Computed values

Task: estimate the DFT-r2SCAN result for Fe2Sb3Se (Pm).
Answer: magnetic moment per atom 0.01 μ_B/atom

Q: What does r2SCAN+rVV10 give for La6N5 (C2/m)?
A: The magnetic moment per atom is 0.10 μ_B/atom.

Q: What does DFT-PBEsol give for GaGeO3 (P-31m)?
A: The magnetic moment per atom is 0.00 μ_B/atom.

Task: estimate the r2SCAN+rVV10 result for Rb2VS3 (Cmcm).
Answer: magnetic moment per atom 0.17 μ_B/atom